DFT results

- HgGa2Te3Se (space group P1): r²SCAN+rVV10 EFG V_zz (Se) -18.1 ×10²¹ V/m², electric field gradient asymmetry η at the selenium nucleus 0.58
- Mg₅(BO₃)₃F (space group Pnma, No. 62), antisite F on the O sublattice, Wyckoff 8d, x = 0.01, y = 0.14, z = 0.81: r²SCAN with HSE06 band edges zero-phonon energy for hole capture at a centre of charge -1 4.65 eV, relaxation energy for hole capture in charge state -1 1.98 eV, mean phonon energy E_ph for capture of a hole by the -1 charge state 114 meV, lower-bound Huang-Rhys factor for capture of a hole by the defect with charge -1 17.4, classical barrier for nonradiative hole capture in charge state -1 0.90 eV, luminescence peak if a centre of charge -1 captures a hole radiatively 2.67 eV
- Sc₅ZrN₄ (space group C2/m, No. 12): isotropic Eliashberg theory in r²SCAN r2SCAN superconducting transition temperature from isotropic Eliashberg theory including any spin-orbit correction 0.0 K
- Y₂InSn (space group Amm2, No. 38): r2SCAN elastic shear modulus 39.9 GPa, Young's modulus E 99.8 GPa, Poisson ratio (ν) 0.25, density 6.12 g/cm^3, modulus of hydrostatic compression 66.5 GPa, universal anisotropy index A^U 0.80
- Mg₂GaSbN₄ (space group Pmn2₁, No. 31): r2SCAN elastic stiffness constant C11 279 GPa, elastic stiffness constant C12 90.4 GPa, elastic stiffness constant C13 73.0 GPa, elastic stiffness constant C22 256 GPa, elastic stiffness constant C23 89.3 GPa, elastic stiffness constant C33 250 GPa
- LiBa₂AlSi₂ (space group Ibam, No. 72): r2SCAN solar absorptance of an opaque sample 57 %, VLT (10 nm film) 25 %, width of the hyperbolic frequency range 0.00 eV, mean imaginary part of the interband dielectric function from 800 to 2500 nm 7.2
- tungsten carbide on an aluminum nitride (0001) substrate: r²SCAN with HSE06 band edges (remark: this method failed its lab check) electron injection barrier 2.61 eV, hole injection barrier 2.99 eV
- trirutile Li₂GeF₆, F self-interstitial, at the allowed chemical potentials that minimize its formation energy: r²SCAN with HSE06 band edges formation energy with the Fermi level at midgap 1.71 eV
- CaLu₂ZrO₆ (space group R3, No. 146): MACE-MPA-0+D3(BJ) (machine-learned potential) mean atomic volume 13.6 Å^3/atom
- ScTi₂P (space group Cmcm, No. 63): r2SCAN magnitude of the Ti quadrupole coupling constant 10.2 MHz, frequency of the uppermost Ti NQR line 2.08 MHz, EFG V_zz (P) 1.21 ×10²¹ V/m², electric field gradient asymmetry η at the phosphorus nucleus 0.85
- GaB4P4Sb (space group Imm2): PET-MAD-S 1.6 (machine-learned potential) lowest optical-branch frequency at the BZ center (negative for an imaginary mode) 105.8 cm-1
- SrBiPtO₆ (space group P312, No. 149): r2SCAN Curie temperature 171 K, mean-field critical temperature 240 K, Curie–Weiss θ 240 K, width of the magnon spectrum 197 meV
- SrAgO₂ (space group P4/mmm, No. 123), +1.6% [001] uniaxial strain, lateral dimensions fixed: HISS electronic DOS in a window of about ±0.2 eV centered on the Fermi energy 0.121 states/eV per atom, strain energy 1.672 meV per atom, applied uniaxial stress (σ > 0 for tension) 2.318 GPa
- Y2HfIr4Ga3 (space group P-4m2): r2SCAN ε′(633 nm) 2.4, imaginary permittivity ε″ at 633 nm 17
- La₂Ag₂O₂SeS (space group P4mm, No. 99), positive charge carriers (holes): r²SCAN with spin–orbit coupling S (300 K, doping 1e+18 cm⁻³) 480 uV/K, S (300 K, doping 1e+19 cm⁻³) 289 uV/K, S (300 K, doping 1e+20 cm⁻³) 142 uV/K, S (300 K, doping 1e+21 cm⁻³) 50 uV/K
- VRh₆Pd (space group P4/mmm, No. 123): r2SCAN N(E_F) 0.95 per eV per atom